## BaBi2K2Pb in Pmc21
r2SCAN+rVV10 results
electrons per atom (filled shells, K 3p): 6.0
band centre from the valence band top (filled shells, K 3p): -15.47 eV
electrons per atom (filled shells, Ba 5p): 6.0
band centre from the valence band top (filled shells, Ba 5p): -13.97 eV
electrons per atom (filled shells, Pb 6s): 1.8
band centre from the valence band top (filled shells, Pb 6s): -8.47 eV

## Ga2Mg3Se6 in R3, free holes
r2SCAN+SOC results
Seebeck coefficient at 300 K (doping 1e+18 per cm³): 620 μV/K
Seebeck coefficient at 300 K (doping 1e+19 per cm³): 422 μV/K
Seebeck coefficient at 300 K (doping 1e+20 per cm³): 227 μV/K
Seebeck coefficient at 300 K (doping 1e+21 per cm³): 63 μV/K

## CeLa3S8Tl4 in R-3m
r2SCAN+rVV10 results
site moments (Ce): 0.99 μB

## NbSe8V3 in Imm2
r2SCAN+D3(BJ) results
volume: 21.0 Å³/atom

## AlC3V4 MAX phase
r2SCAN+DMFT at 600 K with a fixed double counting, paramagnetic results
paramagnet's gap by DMFT: 0.0 eV
mass enhancement by DMFT: 1.19
electronic heat capacity coefficient γ by DMFT, per formula unit: 8.2 mJ/(mol K²)
largest instantaneous local moment along one axis by DMFT: 1.75 μB
paramagnet's largest lasting local moment along one axis by DMFT: 0.09 μB

## Pd2Si2Sr in P4/nmm, +1.12% shear strain between [001] and [110]
r2SCAN results
density of states within about 0.2 eV of the Fermi level: 0.429 states/eV per atom
energy relative to the unstrained cell: 0.415 meV/atom
shear stress: 0.644 GPa

## O9Si3SrTi in P-6c2
r2SCAN results
rms displacement along one axis at 298 K (Sr): 0.110 Å
rms displacement along one axis at 298 K (Ti): 0.068 Å
rms displacement along one axis at 298 K (Si): 0.065 Å
rms displacement along one axis at 298 K (O): 0.091 Å

## LaMg3Rh in P21/m
r2SCAN results
field gradient Vzz (La): 7.66 ×10²¹ V/m²
field gradient's asymmetry (La): 0.16
quadrupole coupling size (La): 38.2 MHz
highest NQR line (La): 8.16 MHz
field gradient Vzz (Rh): 15.3 ×10²¹ V/m²
field gradient's asymmetry (Rh): 0.48

## Cl6CsPuZn in P312
r2SCAN+U results
sizes of spin moments (with spin-orbit coupling, Pu): 4.56 μB
net spin moment (with spin-orbit coupling): 4.86 μB per formula unit

## TmPdGe in Imm2
r2SCAN results
remark: metallic, and in good metals electrons carry most of the heat
bulk over shear modulus: 2.27
longitudinal sound speed: 4.22 km/s
transverse sound speed: 2.22 km/s
mean sound speed: 2.48 km/s
Debye temperature: 279 K
minimum lattice thermal conductivity: 0.68 W/(m K)

## Sr3As14 in P21/c
r2SCAN+rVV10 results
energy above hull: 24 meV/atom
cohesive energy: 3.37 eV/atom
density: 4.92 g/cm³

## Y6SbTe2Se3 in C2/m
r2SCAN+rVV10 results
mean Bader basin volume (Y): 16.6 Å³
mean Bader basin volume (Sb): 40.4 Å³
mean Bader basin volume (Te): 39.8 Å³
mean Bader basin volume (Se): 32.1 Å³